Simulation summary

Crystal & Space group & Theory & Remark & Result \\
\hline
rhombohedral Ti4InTe8 & R-3m & r2SCAN+rVV10 & - & bulk modulus B_0 25 GPa \\
orthorhombic GeO2 & Ama2 & r2SCAN meta-GGA & signs depend on the cell's orientation & bare electronic contribution to r42 -1.05 pm/V; bare electronic contribution to r13 1.15 pm/V; bare electronic contribution to r51 1.16 pm/V; bare electronic contribution to r23 -1.04 pm/V; bare electronic contribution to r33 -0.10 pm/V \\